Simulation summary

Calculations on C13H13ClCuN2O3 (P-1) with HSE yield a sizes of the largest moments within atomic spheres (Cu) of 0.72 μB. With HSE, we obtain for Na2FeF5 (C2/c) a sizes of the largest moments within atomic spheres (Fe) of 4.10 μB and a sizes of the largest moments within atomic spheres (F) of 0.10 μB. Calculations on Na3Tl3FeBr8 (C2/m) with HSE yield a sizes of the largest moments within atomic spheres (Fe) of 3.67 μB. With HSE, we obtain for CsVF4 (P2/c) a sizes of the largest moments within atomic spheres (V) of 1.51 μB.